Formula  Symmetry  Theory  Result
IrSnAs  #14  hybrid DFT (HSE06)  volume of the unit cell 228.5 Å³; number of formula units Z 4; volume per atom 19.04 Å³
double perovskite strontium copper tellurate  -  r2SCAN+U  volume of the unit cell (20 atoms) 251.2 Å³; volume per atom 12.56 Å³
Cd₅HgSe₆  #164  DFT-PBEsol  volume of the unit cell (Z = 1) 268.2 Å³; volume per atom 22.35 Å³
PdCuIn  #156  DFT-PBE  volume of the unit cell (3 atoms) 48.66 Å³